First-principles data

At the r2SCAN, intrinsic part, bands filled at 300 K level, PaH (protactinium hydride) (Fm-3m, cubic) shows a spin Hall conductivity σSH from the r2SCAN meta-GGA of 181 ħ/e S/cm and a σSH (r2SCAN, spin ∥ spin current) of 0 ħ/e S/cm. At the r2SCAN, intrinsic part, bands filled at 300 K level, TaW₂As₃ (tantalum tungsten arsenide) (P-6m2, hexagonal) shows a spin Hall conductivity σSH from the r2SCAN meta-GGA of 83 ħ/e S/cm and a σSH (r2SCAN, spin ∥ spin current) of 22 ħ/e S/cm.